First-principles data

r²SCAN predicts that LiAuF4 (C2/c) has a volume of the conventional unit cell (Z = 4) of 298.8 Å³. PBEsol predicts that orthorhombic Co4Zr3Ta (Pmmm, orthorhombic) has a volume of the conventional unit cell of 120.7 Å³ and a number of atoms in the cell of 8. r2SCAN+rVV10 gives monoclinic TlI3 (C2/m, monoclinic) a unit cell volume of 669.6 Å³ and a number of atoms in the cell of 16. r2SCAN+D3(BJ) gives monoclinic HfSe3 (P2_1/m, monoclinic) a unit-cell volume (8 atoms) of 188.5 Å³ and a volume per atom of 23.56 Å³. r²SCAN predicts that YRh2In (P4/mmm) has a cell volume of 72.56 Å³ and a number of formula units Z of 1. HSE06 predicts that Ca4MgTe4S (Immm) has a unit cell volume of 589.2 Å³ and a number of atoms in the cell of 20. PET-OMat-S+D3(BJ) (machine-learned potential) predicts that YGdO3 (P3m1) has a conventional cell volume (5 atoms) of 68.92 Å³. PET-OMAD-S (machine-learned potential) predicts that LiI (Fm-3m) has a cell volume (8 atoms) of 205.2 Å³. r²SCAN predicts that tetragonal ZnRu2U (P4/mmm, tetragonal) has a unit-cell volume (4 atoms) of 62.84 Å³ and a volume per atom of 15.71 Å³. LDA predicts that Na2H2OS (Pm) has a volume of the unit cell of 77.65 Å³ and a number of atoms in the cell of 6. r2SCAN+rVV10 predicts that Al4As2Se3 (Cc) has a conventional cell volume of 861.5 Å³ and a number of atoms in the cell of 36. SevenNet-l3i5 (machine-learned potential) gives cubic SnAg3NaTe4 (P-43m, cubic) a cell volume (Z = 1) of 321.0 Å³. r2SCAN+rVV10 predicts that rhombohedral Mo14V13CuO77 (R3, rhombohedral) has a conventional cell volume (hexagonal axes) of 4287 Å³ and a number of formula units Z of 3. LDA predicts that trigonal Ta3Sn3C4Ge2 (P3m1, trigonal) has a volume of the conventional unit cell of 209.8 Å³, a number of formula units Z of 1 and a volume per atom of 17.49 Å³. r²SCAN gives BaNdAlO4 (I4mm) a cell volume V of 185.8 Å³ and a number of atoms in the cell of 14. PET-OMat-S (machine-learned potential) predicts that orthorhombic SnVO4 (Cmmm, orthorhombic) has a volume of the unit cell (Z = 2) of 137.4 Å³. B3LYP gives triclinic InHg7S6Cl5 (P-1, triclinic) (remark: it relaxed far from the starting structure) a unit cell volume (38 atoms) of 1134 Å³. HSE06 predicts that monoclinic CdAgCsS2 (P2/c, monoclinic) has a volume of the unit cell (Z = 2) of 296.2 Å³. PBEsol predicts that orthorhombic WMo2Ta6Ti3 (Immm, orthorhombic) has a volume of the conventional unit cell of 401.5 Å³ and a number of formula units Z of 2. vdW-DF2 predicts that cubic V2FeO4 (Fd-3m, cubic) has a unit-cell volume (Z = 8) of 630.0 Å³. MACE-MPA-0 (machine-learned potential) predicts that rhombohedral Al2Ga5P2As5 (R3m, rhombohedral) has a conventional cell volume (hexagonal axes) of 956.5 Å³ and a number of atoms in the cell of 42. r²SCAN gives orthorhombic Pt2ScGe (Pnma, orthorhombic) a unit cell volume of 269.1 Å³ and a number of atoms in the cell of 16. HSE06 gives MgZr2Rh (P4mm) a unit-cell volume of 78.19 Å³ and a number of formula units Z of 1. r²SCAN predicts that TiTaN2 (P4/mmm) has a cell volume V of 40.38 Å³ and a number of atoms in the cell of 4. r²SCAN predicts that orthorhombic CuPtBa2Sb2 (Amm2, orthorhombic) has a unit cell volume (Z = 2) of 355.9 Å³. r²SCAN gives CaCu2S2 (P-3m1) a unit cell volume (5 atoms) of 85.45 Å³. HSE06 predicts that hexagonal KIBr2 (P6_3/mmc, hexagonal) has a unit cell volume (Z = 2) of 400.4 Å³. r²SCAN predicts that rhombohedral FeCaTe2 (R-3m, rhombohedral) has a conventional cell volume (hexagonal axes, 12 atoms) of 329.0 Å³. r²SCAN gives Ru3GaAl2 (Cmmm) a cell volume of 160.0 Å³, a number of formula units Z of 2 and a volume per atom of 13.33 Å³. PET-OMAD-S (machine-learned potential) predicts that NaInS2 (C2/m) has a unit cell volume of 166.2 Å³ and a number of atoms in the cell of 8. r2SCAN+rVV10 gives cubic ZnNiP (F-43m, cubic) a unit cell volume (12 atoms) of 161.3 Å³. BEEF-vdW predicts that orthorhombic GaInNb (Cmcm, orthorhombic) has a volume of the unit cell (Z = 4) of 226.9 Å³.